Calculated properties

r2SCAN predicts that LiSc$_{2}$InS$_{4}$ (R$\bar{3}$m) has a unit cell volume (hexagonal axes) of 486.0 Å³ and a number of formula units Z of 3.
B1WC gives Cd$_{2}$Hg$_{3}$ZnS$_{6}$ (P3m1) a conventional cell volume (12 atoms) of 288.2 Å³ and a volume per atom of 24.01 Å³.
r2SCAN gives Pt$_{6}$Ag$_{5}$ (C2/m) a unit cell volume of 352.9 Å³ and a number of atoms in the cell of 22.
MACE-MPA-0 (machine-learned potential) predicts that Rb2Na2Cu2SbP (Pm) (remark: doubtful) has a volume of the conventional unit cell of 215.7 Å³ and a number of atoms in the cell of 8.
r2SCAN predicts that TlSe-type thallium indium telluride has a unit cell volume of 545.8 Å³ and a number of formula units Z of 4.
r2SCAN predicts that antifluorite dirubidium telluride has a unit-cell volume (12 atoms) of 625.7 Å³.
r2SCAN predicts that Pt2O3 (Cmmm) has a unit cell volume of 238.2 Å³ and a number of atoms in the cell of 20.
PBEsol gives orthorhombic nickel monosilicide (Pnma) a unit cell volume (Z = 4) of 94.40 Å³.
r2SCAN predicts that Pd$_{8}$AgZn$_{2}$ (C2/m) has a unit cell volume of 325.9 Å³ and a number of atoms in the cell of 22.
rev-vdW-DF2 predicts that TlCdO2Cl (R-3m) has a unit cell volume (hexagonal axes, 30 atoms) of 557.1 Å³.
CHGNet 0.3.0 (machine-learned potential) predicts that C40 moly disilicide has a cell volume V (Z = 3) of 122.3 Å³ and a volume per atom of 13.59 Å³.
PBEsol gives Pb$_{3}$SSe$_{2}$ (I4/mmm) a volume of the unit cell of 330.2 Å³ and a number of formula units Z of 2.